Computed values

| crystal | symmetry | case | theory | remark | result |
|---|---|---|---|---|---|
| InP | - | S<sub>P</sub>-O<sub>P</sub> | HSE06 hybrid DFT | - | metastable transition level above valence band (+2/+1) 0.96 eV; metastable transition level below conduction band (+2/+1) 0.39 eV |
| ZnO | - | Vac<sub>O</sub>-Cl<sub>O</sub> | r2SCAN meta-GGA | - | metastable transition level above valence band (+3/+2) 0.58 eV; metastable transition level above valence band (+2/+1) -0.07 eV |
| α-Al<sub>2</sub>O<sub>3</sub> | #167 | Cu<sub>i</sub>-Mg<sub>Al</sub> | HSE06 hybrid DFT | Mg_Al–Cu_i can rearrange into a lower defect | metastable transition level above valence band (0/-1) 8.01 eV; metastable transition level below conduction band (0/-1) 0.10 eV |
| beta-Ga<sub>2</sub>O<sub>3</sub> | #12 | N<sub>O</sub> | r2SCAN meta-GGA | - | metastable transition level above valence band (+4/+3) 0.09 eV; metastable transition level above valence band (+3/+2) -0.08 eV |
| h-BN | #194 | N<sub>B</sub>-Al<sub>B</sub> | HSE06 hybrid DFT | - | metastable transition level above valence band (0/-1) 5.13 eV; metastable transition level below conduction band (0/-1) 0.43 eV |
| ZnGaInO<sub>4</sub> | #10 | Vac<sub>O</sub>-Vac<sub>In</sub>, compositionally ordered alloy | HSE06 hybrid DFT | the host may rearrange around v_In–v_O(+2); a lower state of v_In–v_O(+2) may be missing | metastable transition level above valence band (+2/+1) 1.27 eV; metastable transition level below conduction band (+2/+1) 1.71 eV |
| monoclinic HfO2 | P21/c | Ca on Hf's site next to Si on Hf's site | HSE06 hybrid DFT | the host may rearrange around Ca_Hf–Si_Hf(0) | metastable transition level above valence band (0/-1) 1.79 eV; metastable transition level below conduction band (0/-1) 3.90 eV |
| monoclinic ZrO<sub>2</sub> | #14 | Ti<sub>Zr</sub>-C<sub>O</sub> | HSE06 hybrid DFT | - | metastable transition level above valence band (+5/+4) 1.82 eV; metastable transition level below conduction band (+5/+4) 3.38 eV; metastable transition level above valence band (+4/+3) 2.63 eV; metastable transition level below conduction band (+4/+3) 2.58 eV; metastable transition level above valence band (+3/+2) 2.45 eV; metastable transition level below conduction band (+3/+2) 2.76 eV |